When Ba$_{10}$Cl$_{4}$FN$_{5}$ in R$\bar{3}$m is calculated with r2SCAN+rVV10, the fluorine 2p occupation number per atom is 5.7 and the barycentre of the filled part of the F 2p band referenced to the valence band edge E$_{v}$ is -5.79 eV.
We ran r²SCAN on YFe2Ga3 in Cmcm and found that its yttrium 4d occupation number per atom is 2.1, its E$_{F}$-referenced center of mass of the occupied Y 4d partial DOS is -2.37 eV, its iron 3d occupation number per atom is 6.8, its E$_{F}$-referenced center of mass of the occupied Fe 3d partial DOS is -2.44 eV, its gallium 4s occupation number per atom is 1.1 and its E$_{F}$-referenced center of mass of the occupied Ga 4s partial DOS is -7.12 eV.
We ran r²SCAN on InSn$_{2}$Y in I4/mmm and found that its tin 5s occupation number per atom is 1.4, its E$_{F}$-referenced center of mass of the occupied Sn 5s partial DOS is -7.27 eV, its tin 5p occupation number per atom is 2.6 and its E$_{F}$-referenced center of mass of the occupied Sn 5p partial DOS is -3.14 eV.
We ran r²SCAN on AgTi2(PO4)3 in R-3c and found that its oxygen 2p occupation number per atom is 5.0 and its barycentre of the filled part of the O 2p band referenced to the valence band edge E$_{v}$ is -3.76 eV.
When AgO$_{4}$Se in Pnma is calculated with r²SCAN, the silver 4d occupation number per atom is 9.4, the barycentre of the filled part of the Ag 4d band referenced to the valence band edge E$_{v}$ is -2.77 eV, the selenium 4p occupation number per atom is 1.4, the barycentre of the filled part of the Se 4p band referenced to the valence band edge E$_{v}$ is -6.12 eV, the oxygen 2p occupation number per atom is 4.9 and the barycentre of the filled part of the O 2p band referenced to the valence band edge E$_{v}$ is -3.22 eV.
We ran r2SCAN+rVV10 on Sr3LaP3 in P213 and found that its lanthanum 5d occupation number per atom is 2.1, its lanthanum 4f occupation number per atom is 0.2, its barycentre of the filled part of the La 4f band referenced to the valence band edge E$_{v}$ is -0.96 eV, its phosphorus 3p occupation number per atom is 4.6 and its barycentre of the filled part of the P 3p band referenced to the valence band edge E$_{v}$ is -1.27 eV.
When AuBa$_{4}$Pt$_{2}$ in I$\bar{4}$2d is calculated with r²SCAN, the barium 5p occupation number per atom is 6.0, the E$_{F}$-referenced center of mass of the occupied Ba 5p partial DOS is -14.05 eV, the platinum 5d occupation number per atom is 9.5, the E$_{F}$-referenced center of mass of the occupied Pt 5d partial DOS is -2.64 eV, the gold 5d occupation number per atom is 9.8 and the E$_{F}$-referenced center of mass of the occupied Au 5d partial DOS is -4.70 eV.
When Hf4ZnGaC2 in P-6m2 is calculated with r²SCAN, the gallium 4p occupation number per atom is 2.2, the E$_{F}$-referenced center of mass of the occupied Ga 4p partial DOS is -2.19 eV, the carbon 2p occupation number per atom is 3.3 and the E$_{F}$-referenced center of mass of the occupied C 2p partial DOS is -3.46 eV.
We ran r2SCAN+U on MgMn$_{3}$O$_{14}$P$_{4}$ in P2$_{1}$/c and found that its manganese 3d occupation number per atom is 5.2, its barycentre of the filled part of the Mn 3d band referenced to the valence band edge E$_{v}$ is -2.17 eV, its phosphorus 3p occupation number per atom is 1.1, its barycentre of the filled part of the P 3p band referenced to the valence band edge E$_{v}$ is -6.53 eV, its oxygen 2p occupation number per atom is 5.1 and its barycentre of the filled part of the O 2p band referenced to the valence band edge E$_{v}$ is -4.19 eV.
We ran r2SCAN+rVV10 on C$_{12}$H$_{9}$CoO$_{4}$ in C2/c and found that its cobalt 3d occupation number per atom is 7.5, its barycentre of the filled part of the Co 3d band referenced to the valence band edge E$_{v}$ is -1.01 eV, its hydrogen 1s occupation number per atom is 0.6, its barycentre of the filled part of the H 1s band referenced to the valence band edge E$_{v}$ is -6.10 eV, its carbon 2p occupation number per atom is 2.6 and its barycentre of the filled part of the C 2p band referenced to the valence band edge E$_{v}$ is -4.68 eV.
We ran r²SCAN on W2Rh9Ga in P4/mmm and found that its gallium 4p occupation number per atom is 2.1 and its E$_{F}$-referenced center of mass of the occupied Ga 4p partial DOS is -3.87 eV.
We ran r²SCAN on Ni2Cu3Al in Cmmm and found that its nickel 3d occupation number per atom is 9.0, its E$_{F}$-referenced center of mass of the occupied Ni 3d partial DOS is -1.73 eV, its copper 3d occupation number per atom is 9.7, its E$_{F}$-referenced center of mass of the occupied Cu 3d partial DOS is -3.36 eV, its aluminum 3p occupation number per atom is 2.6 and its E$_{F}$-referenced center of mass of the occupied Al 3p partial DOS is -4.45 eV.